Calculated properties

r2SCAN+rVV10 gives Ca₂PbTiO₆ (P2₁/c) (partner: Ag(001)) a work of adhesion to Ag(001) by r2SCAN+rVV10 of 1.80 J/m².
r2SCAN+rVV10 gives CdSe2O5 (C2/c) a work of adhesion to Ag(001) by r2SCAN+rVV10 of 0.41 J/m².